Computed values

According to r²SCAN+U, V4MgO10 (P-1, No. 2) has a Pugh ratio (K/G) of 2.07, a longitudinal wave velocity of 5.27 km s⁻¹, a sound velocity vT (shear mode) of 2.86 km s⁻¹, an average sound speed v_avg of 3.19 km s⁻¹, a characteristic Debye temperature Θ of 395 K and a κ_min of 1.1 W/(m K). At the r²SCAN+rVV10 level, Mn3Cs2S4 (Ibam, No. 72) shows a ΔEf of -1.34 eV atom⁻¹. At the r2SCAN meta-GGA level, Fe5SiB2(101) (I4/mcm, No. 140) (terminated by B over Fe and, on the other side, terminated by Fe over Si) shows a mean surface energy γ of 2.59 J m-2 and a half the trace of the mean surface stress tensor (tensile positive) of 2.2 N/m. At the r2SCAN meta-GGA level, Al3CuNd (I4mm, No. 107) shows a bulk modulus K of 91 GPa.